Computed values

Formula  Space group  Case  Theory  Sommerfeld parameter γ [mJ/(mol K²)]
intermetallic Hf3FeCo2  P-3m1  -  PBEsol+DMFT  21.786
lanthanum copper cobalt phosphide (LaCuCoP2)  I-4m2  (100) face, 3.9 Å film  PBEsol+DMFT  5.135
Mo2Si2C  P6_3/mmc  -  PBEsol+DMFT  6.040
intermetallic RuPtAgAl6  P4mm  -  PBEsol+DMFT  9.918
molybdenum cobalt boride (MoCo2B4)  Immm  -  PBEsol+DMFT  5.166
TaNb2SiGe5  C2  -1.2% biaxial strain in the (001) plane  PBEsol+DMFT  10.935
intermetallic Mo3Ru2Ni  P-6m2  -  PBEsol+DMFT  14.808
intermetallic Co2Zn2Ga  P4/mbm  -  PBEsol+DMFT  6.815